formula; symmetry; functional; remark; result
Zn6P5; R-3c; r2SCAN meta-GGA; -; "bare plasma frequency ω_pl 2.62 eV; root-mean-square Fermi velocity 3.25 ×10⁵ m/s; electrical resistivity times electron MFP 26.5 ×10⁻¹⁶ Ω m²; minimum unscreened plasma frequency 2.10 eV; plasma frequency along the direction where it is highest 3.43 eV; resistivity scaling figure of merit ρλ for the best axis 19.1 ×10⁻¹⁶ Ω m²"
AlCTa₂; R3m, No. 160; AM05; doubtful: it includes the strain energy of another functional's geometry; ΔE_f -0.56 eV per atom
Cu₃Ru₆Sb₈; P3̄m1, No. 164; r2SCAN meta-GGA; -; ΔE_f -0.17 eV per atom
AuCu₂PdPt; Cm, No. 8; r2SCAN meta-GGA; -; lowest zone-center optical phonon frequency (negative if imaginary) 94.09 1/cm
AuTe₂Zn; I4̄2d, No. 122; r²SCAN+rVV10; -; "Zn-site V_zz -0.26 ×10²¹ V/m²; electric field gradient asymmetry η at the zinc nucleus 0.00; magnitude of the Zn quadrupole coupling constant 0.771 MHz; max. NQR freq. (Zn) 0.231 MHz; Te-site V_zz 7.94 ×10²¹ V/m²; electric field gradient asymmetry η at the tellurium nucleus 0.65"
MnNa₂O₆Os; I4/m, No. 87; r²SCAN+U; -; "Na-site V_zz -0.88 ×10²¹ V/m²; electric field gradient asymmetry η at the sodium nucleus 0.00; magnitude of the Na quadrupole coupling constant 2.20 MHz; max. NQR freq. (Na) 1.10 MHz; electric field gradient asymmetry η at the manganese nucleus 0.00"
Cs4Li2BiSb; P-6m2; r²SCAN + spin-orbit coupling; -; "SOC-induced valence-band spin splitting 0.00 meV; energy separation of the spin-split conduction bands 0.00 meV"
1L-ZrNCl supported on 1T-TaS₂; -; r²SCAN+rVV10; -; "unrelaxed W_sep 0.240 J/m^2; interlayer distance 3.283 Å; work function Φ of the contact 5.204 eV; ΔE_vac on adding the sheet -0.022 eV"
Cs₃PmPr₂S₆; C2/m, No. 12; r²SCAN+rVV10 shifted to the HSE06 gap; -; "refractive index extrapolated to infinite wavelength 2.18; ion-clamped dielectric constant 4.74; refractive index at 589 nm 2.29; birefringence Δn at long wavelengths 0.078; refractive-index anisotropy at 589 nm 0.100; V-number 13"
O₆Ti₂W; C2/m, No. 12; r²SCAN+U; -; "phonon free energy at 50 K 70 meV/atom; phonon free energy at 100 K 69 meV/atom; phonon free energy at 200 K 62 meV/atom; phonon free energy at 298 K 48 meV/atom; phonon free energy at 600 K -30 meV/atom; phonon free energy at 1000 K -189 meV/atom"
Nb₅W₂; I4/mmm, No. 139; r2SCAN meta-GGA; -; resistivity–mean free path product along the worst axis 8.87 ×10⁻¹⁶ Ω m²
Cl₇FeTe; P1, No. 1; r²SCAN+U+rVV10; -; "hole effective mass at 7° from [110] 2.7 m_e; hole effective mass at 14° from [11̄0] 4.9 m_e; hole effective mass m_h* at 9° from [001] 9.1 m_e"